Simulation summary

intermetallic Ti3Pd2 [P4/mmm] | r²SCAN | B0 152 GPa
CNTS [P1] | r²SCAN | 3d orbital population per Cu atom (occupied states) 9.7 | copper 3d band centre (filled states only, Fermi level at zero) -2.29 eV | 3d orbital population per Ni atom (occupied states) 8.5 | nickel 3d band centre (filled states only, Fermi level at zero) -2.86 eV | 5s orbital population per Sn atom (occupied states) 1.3 | tin 5s band centre (filled states only, Fermi level at zero) -9.11 eV
LaWO4Br [C2/m] | r²SCAN | 2p orbital population per O atom (occupied states) 4.7 | occupied O 2p band center relative to the valence band maximum -3.57 eV | 4p orbital population per Br atom (occupied states) 5.4 | occupied Br 4p band center relative to the valence band maximum -1.09 eV
intermetallic GdNiAl [P-62m] | r²SCAN | plasma energy 3.22 eV | root-mean-square Fermi velocity 3.41 ×10⁵ m/s | resistivity–mean free path product (ρλ) 17.5 ×10⁻¹⁶ Ω m² | ωp,min 2.44 eV | largest principal value of ωp 4.39 eV | product of bulk resistivity and mean free path (ρ0λ) along the optimal axis 9.66 ×10⁻¹⁶ Ω m²
intermetallic LaNiAuSn2 [P4/nmm] | r²SCAN | CIE L* 76 | a* (CIELAB colour) -1 | CIELAB b* 7 | C* value in CIELAB color space 7
orthorhombic NiSb2(010)/trigonal Ba5Ta4O15(0001) | r²SCAN+rVV10 (remark: this method failed a lab check: work of separation) | W_sep 0.42 J/m2
MgSiS3 [C2/c] | PBEsol | directionally averaged hole effective mass (harmonic mean) 1.075 m₀
intermetallic LaNi(001) surface [Cmcm], terminated by LaNi over LaNi | r²SCAN | surface energy σ 1.0 J/m2
FeB-type hafnium monosilicide, dilute Ba dopant | r²SCAN | ΔH_sol(Ba on Hf site) 3.51 eV | ΔH_sol(Ba on Hf site) at saturation 4.57 eV | Ba_Hf defect relaxation volume ΔV_rel 20.7 Å^3
TiCrIrZn [F-43m], spins tetrahedral | AM05 | mean density of states in a window of roughly ±0.4 eV centred on EF 0.650 states/eV per atom | maximum atom-resolved spin moment 2.445 Bohr magnetons | relative energy (ferromagnetic start = 0) 204.1 meV per Cr atom
iron aluminum silicide (Fe3Al2Si3) [P-1] | AMSET without the carriers' screening of phonons (r²SCAN's bands fitted to HSE06's, with spin-orbit coupling) | hole mobility at 600 K (AMSET) 57 cm² V⁻¹ s⁻¹ | peak thermoelectric power factor (PF) for holes calculated with AMSET at 600 K 25.3 μW/(cm K²) | Seebeck coefficient calculated with AMSET at 600 K and a hole concentration of 10¹⁹ cm⁻³ 367 uV/K | maximum p-type thermoelectric figure of merit at 600 K (assumed κL) 0.92 | μh (AMSET, 600 K, second-best axis) 55 cm² V⁻¹ s⁻¹ | 1/τ_POP (holes, pure crystal, 600 K) 43.3 per ps
scandium niobium carbide (ScNb4C4) [I4/m] | r²SCAN | plasma energy 3.87 eV | root-mean-square Fermi velocity 6.08 ×10⁵ m/s | resistivity–mean free path product (ρλ) 20.5 ×10⁻¹⁶ Ω m² | ωp,min 2.83 eV | largest principal value of ωp 5.37 eV | product of bulk resistivity and mean free path (ρ0λ) along the optimal axis 11.4 ×10⁻¹⁶ Ω m²
lithium tetrathioantimonate [I-42m] | PBEsol | heat of formation -0.9 eV atom⁻¹
Fr2LiPS4 [Fddd] | r²SCAN+rVV10 | energy separation between the two highest valence bands 0.00 eV
aluminium sulphide [Cmc2_1] | r²SCAN+rVV10 | layer height h from lowest to highest nucleus 6.78 Å | interlayer distance in the bulk crystal 9.30 Å | shortest interlayer contact distance d_min 3.83 Å
EuGa2I6 [R3] | r²SCAN+rVV10 shifted to the HSE06 gap | ordinary index no at 589 nm (E ⊥ c) 2.07 | n (E ∥ c, λ = 589 nm) 2.00
Y4Ru3Au [P4/mmm] | r²SCAN | D(EF) with spin-orbit interaction 0.41 per eV per atom
Nb2InC [R-3m] | LDA | mean density of states in a window of roughly ±0.2 eV centred on EF 0.451 states/eV per atom | mean Fermi velocity ⟨vF⟩ 4.622 10⁵ m/s
Ti4O5 [I4/m] | r²SCAN+U | average volume per atom 11 Å³/atom
Ba6Gd2Te3O18 [R-3m] | r²SCAN | B0 111 GPa
lithium promethium bismuth sulfide (Li3PmBi2S6) [C2/m] | r²SCAN shifted to the HSE06 gap | refractive index n (λ → ∞) 2.79 | high-frequency dielectric constant 7.81 | refractive index at 589 nm 3.06 | long-wavelength Δn 0.133 | birefringence (λ = 589 nm) 0.182 | Abbe number 8.4
barium trisulfide [P-42_1m] | r²SCAN+rVV10 | barium electric field gradient (Vzz) -3.11 ×10²¹ V/m² | asymmetry parameter of the electric field gradient at Ba 0.00 | absolute value of eQV_zz/h at the barium nucleus 17.7 MHz | highest zero-field quadrupole resonance frequency of the Ba nuclei 8.87 MHz
plutonium copper silicide (Pu2CuSi2) [C2/m] | r²SCAN | plasma energy 1.47 eV | root-mean-square Fermi velocity 1.60 ×10⁵ m/s | resistivity–mean free path product (ρλ) 43.1 ×10⁻¹⁶ Ω m² | ωp,min 1.17 eV | largest principal value of ωp 1.77 eV | product of bulk resistivity and mean free path (ρ0λ) along the optimal axis 28.6 ×10⁻¹⁶ Ω m²
magnesium hafnium nitride (Mg4HfN4) [P1] | r²SCAN | magnetic moment per atom 0.0 μB per atom
intermetallic SrPdGa3 [Cmcm], V_Ga^0, 4c site (0, 0.66, 0.25), under Ga-rich conditions | r²SCAN | formation energy before relaxation 1.72 eV | change in total magnetization 0.0 Bohr magnetons
GeAsSe [Pnna], under biaxial strain of +1.5% in the (001) plane | r²SCAN+D3(BJ) | longest Se–neighbour distance in the first coordination sphere 2.385 Å | out-of-plane strain ε⊥ for the (001) orientation -1.439 %
Cs2AgSbF6 [Fm-3m] | HSE06 | strong optical absorption onset E_onset at 10 μm⁻¹ 4.358 eV | reflectance at 589 nm 6.127 % | refractive index at 589 nm 1.658 | optical constant k at λ = 589 nm 0.000 | refractive index at 193 nm 1.137 | optical constant k at λ = 193 nm 0.411
indium vanadium oxide (In3VO7) [Cmcm], free holes | r²SCAN with spin–orbit coupling | thermopower at room temperature for a doping level of 1e+18 cm⁻³ 648 uV/K | thermopower at room temperature for a doping level of 1e+19 cm⁻³ 451 uV/K | thermopower at room temperature for a doping level of 1e+20 cm⁻³ 269 uV/K | thermopower at room temperature for a doping level of 1e+21 cm⁻³ 140 uV/K
NaAlS2 [P-3m1] | PET-OMat-S (machine-learned potential) | average volume per atom 18 Å³/atom
CuCdMnPtO6 [Pmmm] | HSE06 | computed energy gap 1.0 eV
lithium copper tin sulfide (LiCuSnS3) [P2_1/m] | HSE06 | computed direct band gap 1.15 eV | computed band gap with SOC 1.14 eV | computed lowest direct energy gap with spin–orbit effects 1.14 eV
indium gallium aluminum nitride (In3Ga2Al2N7) [I-4m2] | PET-OMAD-S (machine-learned potential) | Hill-averaged shear modulus GH 73.22 GPa | isotropic Young's modulus in the Voigt–Reuss–Hill (VRH) scheme 190.8 GPa | elastic constant C11 283.3 GPa | elastic constant C12 67.67 GPa | elastic constant C13 134.5 GPa | elastic constant C33 214.3 GPa